{"compound": "lithium indium tantalum nitride LiInTa2N4", "space_group": "I-4m2, no. 119", "method": "PET-MAD-S 1.6 (machine-learned potential)", "unit-cell volume [Å³]": 170.0, "number of formula units Z": 2}
{"compound": "rubidium scandium bismuth sulfide Rb2Sc2Bi2S", "space_group": "I4/mmm, no. 139", "method": "r2SCAN+rVV10", "unit cell volume [Å³]": 456.4, "number of formula units Z": 2}
{"compound": "Ni2FePdO6", "space_group": "R3", "method": "r2SCAN+U", "unit cell volume (hexagonal axes, 30 atoms) [Å³]": 300.6}
{"compound": "Lu2Hf3", "space_group": "Cmcm", "method": "DFT-r2SCAN", "volume of the unit cell (Z = 4) [Å³]": 492.6}
{"compound": "HfIrAu", "space_group": "F-43m", "method": "DFT-PBE", "volume of the unit cell [Å³]": 250.6, "number of formula units Z": 4}
{"compound": "Ba16InAl7TaSb7S40", "space_group": "Cm, no. 8", "method": "HSEsol", "unit-cell volume [Å³]": 3832, "number of formula units Z": 2}
{"compound": "NaClO4·H2O", "space_group": "C2/c, no. 15", "method": "r2SCAN+rVV10", "volume of the conventional unit cell [Å³]": 854.6, "number of atoms in the cell": 72}
{"compound": "SnPb3Br8", "space_group": "P-6m2", "method": "DFT (LDA)", "unit cell volume [Å³]": 426.0, "number of atoms in the cell": 12, "volume per atom [Å³]": 35.50}
{"compound": "InBNAs", "space_group": "P3m1", "method": "PET-OMat-S (machine-learned potential)", "volume of the unit cell (4 atoms) [Å³]": 61.12}
{"compound": "niobium gallium carbide Nb6Ga2C", "space_group": "I4/mmm, no. 139", "method": "optPBE-vdW", "cell volume [Å³]": 297.8, "number of atoms in the cell": 18}
{"compound": "Sr3NdGe4O12", "space_group": "P4/mmm, no. 123", "method": "r2SCAN+rVV10", "unit cell volume (Z = 1) [Å³]": 227.0}
{"compound": "Sc-Pd-Al compound Sc3Pd2Al4", "space_group": "P-6, no. 174", "method": "PET-OMAD-S (machine-learned potential)", "cell volume V (9 atoms) [Å³]": 158.0, "volume per atom [Å³]": 17.55}
{"compound": "sodium lanthanum titanium oxide NaLaTiO4", "space_group": "I4mm, no. 107", "method": "SevenNet-l3i5 (machine-learned potential)", "unit-cell volume (Z = 2) [Å³]": 184.2}
{"compound": "Sc4SiGeSe2", "space_group": "P2/m, no. 10", "method": "DFT-r2SCAN", "unit cell volume [Å³]": 166.7, "number of atoms in the cell": 8}
{"compound": "zirconium silver silicide Zr2AgSi", "space_group": "P-1, no. 2", "method": "DFT-r2SCAN", "conventional cell volume (80 atoms) [Å³]": 1515}
{"compound": "strontium magnesium oxide SrMgO2", "space_group": "R-3m, no. 166", "method": "DFT-PBE", "cell volume V (hexagonal axes) [Å³]": 164.9, "number of atoms in the cell": 12}